Sr2BiInS5 [Cmc21] was studied in r2SCAN+rVV10, where its unit cell volume (36 atoms) equals 897.5 Å³.
Within SevenNet-0 (machine-learned potential), AlCu [P6/mmm] is found to have a unit cell volume of 92.68 Å³ and a number of atoms in the cell of 6.
Within r2SCAN+rVV10, K<sub>3</sub>Bi<sub>3</sub>NpSe<sub>8</sub> [R-3m] is found to have a unit cell volume (hexagonal axes) of 1426 Å³ and a number of formula units Z of 3.
In<sub>24</sub>HfAs<sub>7</sub>Se<sub>24</sub> [P1] was studied in r2SCAN+rVV10, where its unit cell volume equals 1633 Å³ and its number of formula units Z equals 1.
PbGeTe6 [P4/mmm] was studied in r2SCAN+rVV10, where its unit cell volume (8 atoms) equals 250.6 Å³.
Within HSE06, SrAg<sub>2</sub>GeS<sub>2</sub>Se<sub>2</sub> [P1] is found to have a unit cell volume of 391.7 Å³ and a number of formula units Z of 2.
Sb<sub>2</sub>GaPAs<sub>2</sub> [Imm2] was studied in GGA-PBEsol, where its unit cell volume (Z = 2) equals 320.0 Å³ and its volume per atom equals 26.67 Å³.
Cr<sub>3</sub>ReB<sub>8</sub> [Pm] was studied in r²SCAN, where its unit cell volume (Z = 1) equals 96.48 Å³.
Within r2SCAN+rVV10, NiCd15Sn16As24P8 [P1] is found to have a unit cell volume of 1723 Å³ and a number of atoms in the cell of 64.
ZrCuSn<sub>2</sub> [P4/nmm] was studied in GGA-PBEsol, where its unit cell volume (8 atoms) equals 156.2 Å³.
Within r2SCAN+U, Rb<sub>2</sub>KU<sub>2</sub>O<sub>7</sub> [Cmcm] is found to have a unit cell volume (Z = 4) of 849.1 Å³.
Within GGA-PBE, antiperovskite Mn<sub>3</sub>GaC [Pm-3m] is found to have a unit cell volume of 55.35 Å³ and a number of formula units Z of 1.
Ga<sub>3</sub>PSb<sub>2</sub> [Imm2] was studied in GGA-PBE, where its unit cell volume equals 319.6 Å³ and its number of formula units Z equals 2.
cubic Na<sub>3</sub>Sb was studied in MS2, where its unit cell volume (Z = 4) equals 412.6 Å³.
LiCl [Pm-3n] was studied in GGA-PBE, where its unit cell volume equals 312.0 Å³, its number of atoms in the cell equals 12 and its volume per atom equals 26.00 Å³.
rhombohedral BiFeO<sub>3</sub> [R3c] was studied in r2SCAN+U, where its unit cell volume (hexagonal axes) equals 375.9 Å³ and its number of atoms in the cell equals 30.
Within HSEsol, Hg<sub>2</sub>Mg<sub>3</sub>S<sub>5</sub> [R3m] is found to have a unit cell volume (hexagonal axes) of 701.8 Å³ and a number of formula units Z of 3.
CaAg<sub>2</sub>SnS<sub>4</sub> [I-42m] was studied in HSE06, where its unit cell volume (16 atoms) equals 415.5 Å³ and its volume per atom equals 25.97 Å³.
Ag<sub>3</sub>SnGe<sub>3</sub>SiP<sub>6</sub> [Fmm2] was studied in r2SCAN+rVV10, where its unit cell volume (Z = 8) equals 2223 Å³.
Within r2SCANh, Bi<sub>3</sub>Ta<sub>12</sub>SbO<sub>36</sub> [Cm] is found to have a unit cell volume of 1369 Å³, a number of atoms in the cell of 104 and a volume per atom of 13.16 Å³.
Within r²SCAN, Ba<sub>2</sub>Cu<sub>2</sub>In [Immm] is found to have a unit cell volume (10 atoms) of 282.0 Å³ and a volume per atom of 28.20 Å³.
Within r²SCAN, AsTe<sub>2</sub> [C2/m] is found to have a unit cell volume of 356.5 Å³ and a number of atoms in the cell of 12.
Within r²SCAN, TiS<sub>2</sub> [I4<sub>1</sub>/amd] is found to have a unit cell volume (12 atoms) of 240.8 Å³.
Within SevenNet-0 (machine-learned potential), Cu3Au-type Ni<sub>3</sub>In is found to have a unit cell volume (4 atoms) of 52.08 Å³ and a volume per atom of 13.02 Å³.
SnZnO<sub>2</sub> [P4mm] was studied in SevenNet-0+D3(BJ) (machine-learned potential), where its unit cell volume equals 239.5 Å³ and its number of formula units Z equals 4.
Within OFR2, WC-type ZrTe is found to have a unit cell volume of 47.34 Å³, a number of atoms in the cell of 2 and a volume per atom of 23.67 Å³.
LiLuNiSi [F-43m] was studied in GGA-PBEsol, where its unit cell volume (16 atoms) equals 222.2 Å³.
Na3F2Cl [P-3m1] was studied in HSE06, where its unit cell volume equals 93.57 Å³ and its number of atoms in the cell equals 6.
LaIrGe [I4<sub>1</sub>md] was studied in GGA-PBE, where its unit cell volume equals 275.5 Å³ and its number of atoms in the cell equals 12.
Within r²SCAN, Fe<sub>3</sub>Co<sub>4</sub> [I4/mmm] is found to have a unit cell volume of 158.5 Å³, a number of formula units Z of 2 and a volume per atom of 11.32 Å³.
Within SevenNet-l3i5 (machine-learned potential), YAl2GaN4 [Cmmm] is found to have a unit cell volume of 167.4 Å³ and a number of atoms in the cell of 16.
Ce<sub>2</sub>OsSi [R3m] was studied in r²SCAN, where its unit cell volume (hexagonal axes, Z = 3) equals 247.1 Å³.